According to r2SCAN meta-GGA, orthorhombic Pt$_{3}$Si has a volume of the unit cell (Z = 4) of 237.3 Å³ and a volume per atom of 14.83 Å³. At the DFT (PBEsol) level, TiZrO4 (space group P4/nbm) shows a cell volume V of 124.5 Å³ and a number of formula units Z of 2. At the DFT (PBE) level, SnAl$_{6}$ZnN$_{8}$ (space group #6) shows a cell volume V of 182.4 Å³, a number of formula units Z of 1 and a volume per atom of 11.40 Å³. At the HSE06 hybrid DFT level, Al$_{2}$Ag$_{2}$STe$_{3}$ (space group #5) shows a cell volume of 450.9 Å³, a number of formula units Z of 2 and a volume per atom of 28.18 Å³. At the r2SCAN meta-GGA level, Sn$_{3}$In$_{5}$Au$_{4}$ (space group #121) shows a cell volume of 581.7 Å³, a number of formula units Z of 2 and a volume per atom of 24.24 Å³. At the DFT (PBE) level, Au2PbP2 (space group Cmcm) shows a cell volume V (20 atoms) of 433.4 Å³. At the r2SCAN meta-GGA level, rocksalt ZrC (space group #225) shows a volume of the unit cell of 104.7 Å³ and a number of formula units Z of 4. At the DFT (PBE) level, Cu$_{2}$SeS$_{3}$ (space group #6) shows a cell volume of 105.5 Å³ and a number of formula units Z of 1. According to MS2, Au (space group #229) has a volume of the unit cell of 33.93 Å³, a number of atoms in the cell of 2 and a volume per atom of 16.96 Å³. According to r2SCAN meta-GGA, Al$_{2}$AgNi (space group #225) has a conventional cell volume of 221.3 Å³, a number of formula units Z of 4 and a volume per atom of 13.83 Å³. According to rev-vdW-DF2, Zr3S2Se2Te2 (space group P3m1) has a unit cell volume (Z = 1) of 235.3 Å³. According to r2SCAN meta-GGA, CoFeB$_{2}$ (space group #31) has a unit cell volume of 62.64 Å³ and a number of formula units Z of 2. According to PET-MAD-S 1.6+D3(BJ) (machine-learned potential), ThCdBr$_{6}$ (space group #12) has a volume of the unit cell (16 atoms) of 537.4 Å³. According to r²SCAN+U, Mn$_{9}$Li$_{2}$O$_{16}$ (space group #81) has a cell volume (27 atoms) of 287.6 Å³. According to r2SCAN meta-GGA, LiBaBO3 (space group C2/m) has a cell volume of 297.2 Å³ and a number of atoms in the cell of 24. According to SevenNet-0 (machine-learned potential), IrNi3Si2 (space group P-3m1) has a cell volume of 70.28 Å³ and a number of atoms in the cell of 6.